[HSE] C12H14CoN4O5Se2 in P-1, no. 2: theoretical smallest direct gap = 2.30 eV
[DD-RSH-CAM] rocksalt rubidium hydride, Cd(Rb) center: transition level (+1/-1) above Ev = 4.06 eV, transition level (+1/-1) below Ec = 1.67 eV
[r²SCAN] a-Hf0.8Ti0.2O2/GaN stack (remark: a learned potential made the glass): gate dielectric density = 7.80 g/cc, optical permittivity of the dielectric = 4.19
[r²SCAN] Ag8TiSe6 in Pmn21: ⟨q_Bader⟩(Ag) = 0.31 e, ⟨q_Bader⟩(Ti) = 1.67 e, ⟨q_Bader⟩(Se) = -0.69 e
[r2SCAN+rVV10] AgCl4F in C2/c: zz component of the Ag electric-field-gradient tensor in its principal axis system = 7.22 ×10²¹ V/m², ηQ(Ag) = 0.96, zz component of the F electric-field-gradient tensor in its principal axis system = -5.62 ×10²¹ V/m², ηQ(F) = 0.60
[HSE] ordered InP0.6Sb0.4 in C2, no. 5: theoretical largest energy gap near the Fermi level = 0.854 eV, theoretical HOMO-LUMO energy gap ΔEHL = 0.854 eV
[HSE] Mg2TeSe in I-42d, (101) surface, ending in half a plane of Te over Mg, from the bulk band edges: valence band maximum below the vacuum level = 6.63 eV
[r2SCAN+rVV10] Cs(110)/LaCuOSe(100) (remark: this method failed a lab check: work of separation): work of interfacial separation = 0.46 J/m^2
[r²SCAN] NbCoSi in P4/nmm, no. 129: imaginary part of the interband dielectric function at 3 eV = 16, imaginary part of the interband dielectric function at 5 eV = 9.0
[r²SCAN] Mn2GaGe(110) slab in I4mm, no. 107, 3.8 Å thin film: γ_surf = 1.11 J/m^2
[r²SCAN] BaSr5Au4 in C2/m: zz component of the Ba electric-field-gradient tensor in its principal axis system = 6.05 ×10²¹ V/m², ηQ(Ba) = 0.07, magnitude of the Ba quadrupole coupling constant = 34.6 MHz, highest-frequency Ba NQR line = 17.3 MHz
[r2SCAN+rVV10] C14H8Ag2N8 in P-1, no. 2 (remark: without LO-TO splitting): highest optical phonon frequency at Γ = 3215 cm^-1
[r²SCAN] Cs2Al2Sb2O7 in P-3m1, no. 164: root-mean-square displacement of cesium along the c axis at 298 K = 0.138 angstrom, rms displacement of Cs perpendicular to c at 298 K = 0.116 angstrom, root-mean-square displacement of aluminum along the c axis at 298 K = 0.122 angstrom, rms displacement of Al perpendicular to c at 298 K = 0.081 angstrom, root-mean-square displacement of antimony along the c axis at 298 K = 0.108 angstrom, rms displacement of Sb perpendicular to c at 298 K = 0.094 angstrom
[HSE12s] Sr2RuAlO6 in Fm-3m, no. 225 (remark: not the ground state): V/N = 11.1 Å³/atom
[r2SCAN+SOC] YRhZn in Cmcm, no. 63: theoretical band gap = 0.00 eV
[r2SCAN+U] LaMn3Sc4O12 in Im-3, no. 204: max. atomic-sphere spin moment ms = 3.35 μB
[r²SCAN] MgAgCuIn in F-43m, no. 216, Ga(In) center, 1 out of 8: unit-cell parameter a = 6.482 angstrom, mean dopant–neighbour distance over the 8 closest atoms = 2.680 angstrom, ΔV/V (per-atom volumes) = -1.215 %
[HSE] Rb2CdH4 in Pnma, no. 62: theoretical smallest direct gap = 4.91 eV, theoretical band gap with SOC = 4.87 eV
[r2SCAN+rVV10] Ba2Sn3Sb6 in Pnma: bulk modulus divided by modulus of rigidity = 1.54, vl = 3.20 km/s, transverse elastic wave velocity vt = 1.89 km/s, average sound velocity = 2.09 km/s, θ_Debye = 193 K, minimal lattice thermal conductivity (k_min) = 0.37 W/m·K
[r²SCAN] RbK2GeF8 in P2/m, no. 10: energy above the convex hull = 17 meV/atom, cohesive energy per atom = 3.86 eV/atom, density = 3.37 g/cc
[r2SCAN+rVV10] KLiPtCl6 in P312, no. 149: atomisation energy per atom including spin-orbit effects = 3.14 eV/atom
[an optimally tuned hybrid (PBE-based, with a spin-orbit correction)] Ba2Ge3O8 in C2/m, no. 12: theoretical Eg^dir − Eg (optimally tuned hybrid) = 0.48 eV
[r2SCAN with HSE06 band edges] rutile (titanium(IV) oxide), B(Ti) center, in the growth limit that most favours this defect (remark: further charges may be stable): formation energy with the Fermi level at midgap = 1.40 eV
[r2SCAN+D4] Sb4Te3 in R-3m, no. 166: E_form = -0.09 eV/atom